Task: estimate the r2SCAN result for ordered Zn₀.₅Cd₀.₅S₀.₇₅Se₀.₂₅ (Pmm2, no. 25).
Answer: cell volume 184.0 Å³, number of atoms in the cell 8 and volume per atom 23.00 Å³

Task: estimate the AM05 result for cubic lanthanum chromite (remark: not the ground state).
Answer: unit cell volume (Z = 1) 57.21 Å³ and volume per atom 11.44 Å³

Task: estimate the SevenNet-0 (machine-learned potential) result for BaFeH₆Sr (F4̄3m, no. 216).
Answer: volume of the unit cell 467.6 Å³ and number of formula units Z 4

Q: What does r2SCAN give for Ag₃Al₄Ba₂Ge (P4̄m2, no. 115)?
A: The cell volume V is 234.1 Å³ and the number of atoms in the cell is 10.

Q: What does r2SCAN give for hcp zirconium?
A: The volume of the conventional unit cell is 47.00 Å³, the number of atoms in the cell is 2 and the volume per atom is 23.50 Å³.

Q: What does LDA give for VBr₃ (vanadium(III) bromide) (C2/m, no. 12)?
A: The unit cell volume is 398.5 Å³ and the number of formula units Z is 4.

Task: estimate the PBE+U result for CoKLiO₂ (C2/m, no. 12).
Answer: unit cell volume 264.2 Å³ and number of formula units Z 4

Task: estimate the r2SCAN+D4 result for BaCl₄Cs₂ (I4/mmm, no. 139).
Answer: conventional cell volume (14 atoms) 615.7 Å³